DFT results

[r2SCAN meta-GGA] Y6Au5Sn [Cmmm]: energy of formation = -0.88 eV per atom
[r2SCAN meta-GGA] Re7B3 [P63mc]: energy of formation = -0.24 eV per atom